| Crystal | Symmetry | Method | Remark | Onset of direct absorption at 1 per μm [eV] | Theoretical onset above band gap [eV] | Onset of direct absorption at 10 per μm [eV] | Direct absorption at 589 nm [per μm] | Efficiency of an ideal solar cell 0.5 μm thick by direct absorption [%] |
|---|---|---|---|---|---|---|---|---|
| TlInCr2O8 | C2/m, no. 12 | r2SCAN shifted to the HSE06 gap | - | 3.54 | 0.12 | 3.77 | 0.00 | 1.0 |
| NaBr·H2O | Pmma | r2SCAN+rVV10 shifted to the HSE06 gap | - | 5.72 | 0.14 | 6.36 | 0.00 | 0.0 |
| KGdNiO3 | Cmcm | r2SCAN+U shifted to the HSE06 gap | - | 3.52 | 0.07 | 4.96 | 0.00 | 1.1 |
| CsCuF4 | I4/mcm, no. 140 | r2SCAN shifted to the HSE06 gap | - | 4.23 | 0.08 | 5.22 | 0.00 | 0.0 |
| ZnB12H12 | P-1, no. 2 | r2SCAN+rVV10 shifted to the HSE06 gap | - | 6.02 | 0.38 | 6.75 | 0.00 | 0.0 |
| Na2GdTbO4 | I-4m2, no. 119 | r2SCAN shifted to the HSE06 gap | 4f levels left out | 5.60 | 0.08 | 6.18 | 0.00 | 0.0 |
| CaFeF4 | C2/c, no. 15 | r2SCAN+U shifted to the HSE06 gap | - | 6.83 | 2.86 | 7.95 | 0.00 | 0.0 |
| CsCu(BF4)2 | R-3, no. 148 | r2SCAN shifted to the HSE06 gap | - | 6.80 | 2.50 | 10.56 | 0.00 | 0.0 |
| RbBi(SeO4)2 | R-3, no. 148 | r2SCAN shifted to the HSE06 gap + SOC | - | 4.44 | 0.08 | 4.55 | 0.00 | 0.0 |
| Fr3Mn2Br7 | I4/mmm, no. 139 | r2SCAN+U+rVV10 shifted to the HSE06 gap | - | 4.67 | 0.34 | 5.08 | 0.00 | 0.0 |
| MgZnSe2 | P-4m2, no. 115 | r2SCAN+rVV10 shifted to the HSE06 gap | - | 2.97 | 0.03 | 4.12 | 0.00 | 4.8 |
| (H3O)ClO4 | P21/c, no. 14 | r2SCAN+rVV10 shifted to the HSE06 gap | - | 8.91 | 0.96 | 9.40 | 0.00 | 0.0 |
| Ca2MgF6 | P42/mnm, no. 136 | r2SCAN shifted to the HSE06 gap | - | 9.26 | 0.22 | 9.91 | 0.00 | 0.0 |
| GeH3Cl | Cmc21 | r2SCAN+rVV10 shifted to the HSE06 gap | - | 6.15 | 0.18 | 6.56 | 0.00 | 0.0 |
| CoTi2O5 | C2/c, no. 15 | r2SCAN+U shifted to the HSE06 gap | - | 3.39 | 0.28 | 3.81 | 0.00 | 1.7 |
| C12H8Br2N2O2Os | Pc, no. 7 | r2SCAN+rVV10 shifted to the HSE06 gap | - | 2.94 | 0.10 | 3.17 | 0.00 | 4.0 |
| RbKIn2Cl8 | I-4, no. 82 | r2SCAN+rVV10 shifted to the HSE06 gap | - | 5.08 | 0.03 | 5.58 | 0.00 | 0.0 |
| Lu2Mo3O12 | Pbcn, no. 60 | r2SCAN shifted to the HSE06 gap | - | 5.57 | 0.09 | 5.73 | 0.00 | 0.0 |
| Na2Fe3F8 | C2/m, no. 12 | r2SCAN+U shifted to the HSE06 gap | - | 4.50 | 1.32 | 7.88 | 0.00 | 0.1 |
| K3Ac3NpO8 | R-3m, no. 166 | r2SCAN shifted to the HSE06 gap | - | 2.94 | 0.04 | 5.71 | 0.00 | 3.2 |
| C18H20Cl6N2O2Pt | P-1, no. 2 | r2SCAN+rVV10 shifted to the HSE06 gap | - | 3.55 | 0.20 | 3.89 | 0.00 | 1.1 |
| LaP3O9 | C2221, no. 20 | r2SCAN shifted to the HSE06 gap | - | 7.70 | 0.19 | 8.22 | 0.00 | 0.0 |
| Cu2Ti3O8 | C2/m, no. 12 | r2SCAN shifted to the HSE06 gap | - | 3.74 | 0.14 | 4.17 | 0.00 | 0.4 |
| Mn(VO)2(PO4)2 | P21/c | r2SCAN+U shifted to the HSE06 gap | - | 3.17 | 0.06 | 3.62 | 0.00 | 2.9 |